tantalum vanadium oxide (TaVO4) (space group P2_1/c) / r2SCAN+U / net spin moment 0.00 μB/atom
Pr2ZnMnO6 (space group C2/m) / r2SCAN+U / electron effective mass along an axis tilted 9 degrees from [10−1] 1.1 m_e / electron effective mass along an axis tilted 26 degrees from [101] 1.2 m_e / electron effective mass along the b axis 1.3 m_e
V6Ga2C (space group I4/mmm), (101) surface, ending in V over V2Ga / r2SCAN / scalar surface stress ½ Tr f (positive if tensile) 6.0 N/m
Mo-Co-Ni compound MoCoNi3 (space group Cm) / HSE06 / net spin moment 0.49 μB/atom
titanium nitride fluoride (space group P4/nmm) / r2SCAN / E_above_hull 31 meV per atom / cohesive energy 5.95 eV/atom / density 3.83 g/cm³
MgZn2SeTe2 (space group Imm2) / PBEsol (remark: without LO-TO splitting) / highest-frequency Γ mode without LO–TO splitting 271 cm-1
AgMn2InTe4 (space group I-42m) / r2SCAN+rVV10 shifted to the HSE06 gap / real part of the refractive index at 589 nm with the electric field perpendicular to c 3.30 / index of refraction along c at a wavelength of 589 nm 3.32
Ba-Pt-Ag compound Ba6Pt3Ag (space group P2_1/m) / r2SCAN / enthalpy of formation -0.64 eV/atom
Rb2CdGeTe4 (space group I-42m) / HSE06 / computed minimum direct band gap 1.56 eV
ScZr3Sn2 (space group P-4m2) / r2SCAN / average Bader volume per Sc atom 12.7 Å3 / average Bader volume per Zr atom 19.9 Å3 / average Bader volume per Sn atom 33.3 Å3
Ag-In-Sn compound Ag3In2Sn2 (space group C2/m) / r2SCAN / principal component of the electric field gradient at the indium site -8.93 ×10²¹ V/m² / In quadrupolar asymmetry parameter ηQ 0.33 / modulus of the indium nuclear quadrupole coupling e²Qq/h 167 MHz / max. NQR freq. (In) 27.5 MHz / principal component of the electric field gradient at the tin site 7.39 ×10²¹ V/m² / Sn quadrupolar asymmetry parameter ηQ 0.24
chalcopyrite AgGaS2 (space group I-42d), interstitial S / HSE06 / (+1/0) defect level above the top of the valence band 0.35 eV / (+1/0) defect level below the bottom of the conduction band 1.92 eV
film of Er on AlGaSb2 (001) / r2SCAN with HSE06 band edges (remark: this method failed a lab check: a barrier's change between two contacts on one III–V crystal; this method failed a lab check: a barrier's change between two nitrides or other such compounds on Si or Ge; 4f levels left out) / electron Schottky barrier -0.01 eV / hole Schottky barrier 0.86 eV
V2Ir3Mg (space group P4/mmm), on the lattice of V2Ir3Al / LDA / computed band gap Eg 0.00 eV
titanium(III) oxybromide (space group Pmmn), at 300 K / r2SCAN+U+rVV10 / phonon thermal conductivity in the a direction inside one 100 nm grain 7.7 W/m-K / lattice thermal conductivity κL of an individual 100 nm crystallite along the b axis 11 W/m-K / intragrain lattice thermal conductivity along c for a grain size of 100 nm 0.62 W/m-K
Sr2AsCl (space group R-3m) / r2SCAN+rVV10 / bulk modulus K 33 GPa